Simulation summary

| Formula | Symmetry | Method | Result |
|---|---|---|---|
| Cd₃SrLi₉ | C2/m | r2SCAN | ΔEf -0.15 eV per atom |
| HfFr₄Po₄ | I-42m | r²SCAN+rVV10 | average Bader charge of Fr 0.75 e; average Bader charge of Hf 1.61 e; average Bader charge of Po -1.15 e |
| AlCd₂AgO₄ | I-42m | HSE06 | computed smallest valence-to-conduction band separation at the same k-point 1.78 eV |
| Al₂SrC₂ | P-3m1 | r²SCANh | mean atomic volume 14.1 Å3/atom |